When rhombohedral Ba6RhPd2Ag (space group R3) is calculated with r²SCAN, the E above hull is 47 meV/atom, the cohesive energy E_c is 3.20 eV/atom, the total DOS at the Fermi energy is 0.45 per eV per atom, the band value of the electronic specific heat coefficient is 10.6 mJ/(mol K²) and the volumetric mass density is 5.23 g/cm^3.
We ran r²SCAN on monoclinic TlCuMnTeSe2 (space group P21/m) and found that its E above hull is 52 meV/atom, its cohesive energy E_c is 3.20 eV/atom, its total DOS at the Fermi energy is 0.36 per eV per atom, its band value of the electronic specific heat coefficient is 5.10 mJ/(mol K²), its volumetric mass density is 6.97 g/cm^3 and its SOC-corrected formation energy is -0.427 eV/atom.
We ran r²SCAN on orthorhombic MnAu2Sn6 (space group Immm) and found that its E above hull is 96 meV/atom, its cohesive energy E_c is 3.31 eV/atom, its total DOS at the Fermi energy is 0.36 per eV per atom, its band value of the electronic specific heat coefficient is 7.56 mJ/(mol K²), its volumetric mass density is 8.72 g/cm^3 and its SOC-corrected formation energy is -0.026 eV/atom.
When monoclinic La3Pt4In7 (space group C2/m) is calculated with r²SCAN, the E above hull is 10 meV/atom, the cohesive energy E_c is 4.55 eV/atom, the total DOS at the Fermi energy is 0.49 per eV per atom, the band value of the electronic specific heat coefficient is 16.0 mJ/(mol K²), the volumetric mass density is 10.24 g/cm^3 and the SOC-corrected formation energy is -0.871 eV/atom.
When L10 VPt is calculated with PET-OMAD-S (machine-learned potential), the lowest zone-center optical phonon frequency (negative if imaginary) is 176.1 1/cm, the isotropically averaged linear thermal expansion coefficient (TEC) at 300 K is 7.914 ×10⁻⁶ K⁻¹, the linear thermal expansion coefficient perpendicular to the c axis at 300 K is 7.179 ×10⁻⁶ K⁻¹, the linear thermal expansivity along c at 300 K is 9.382 ×10⁻⁶ K⁻¹, the Grüneisen γ(300 K) is 2.145 and the Cp (300 K) is 47.30 J/(mol K).
We ran r²SCAN on triclinic VRu2Ir (space group P1) and found that its E above hull is 31 meV/atom, its cohesive energy E_c is 6.38 eV/atom, its total DOS at the Fermi energy is 0.73 per eV per atom, its band value of the electronic specific heat coefficient is 6.88 mJ/(mol K²), its volumetric mass density is 13.63 g/cm^3 and its SOC-corrected formation energy is -0.287 eV/atom.
We ran r²SCAN on rhombohedral SrMg4AgIn2 (space group R-3m) and found that its E above hull is 106 meV/atom, its cohesive energy E_c is 2.24 eV/atom, its total DOS at the Fermi energy is 0.27 per eV per atom, its band value of the electronic specific heat coefficient is 5.04 mJ/(mol K²) and its volumetric mass density is 4.39 g/cm^3.
We ran PET-OMAD-S (machine-learned potential) on CaZrP2 (space group R-3m) and found that its lowest zone-center optical phonon frequency (negative if imaginary) is 152.8 1/cm, its isotropically averaged linear thermal expansion coefficient (TEC) at 300 K is 11.00 ×10⁻⁶ K⁻¹, its linear thermal expansion coefficient perpendicular to the c axis at 300 K is 5.183 ×10⁻⁶ K⁻¹, its linear thermal expansivity along c at 300 K is 22.65 ×10⁻⁶ K⁻¹, its Grüneisen γ(300 K) is 1.499 and its Cp (300 K) is 91.68 J/(mol K).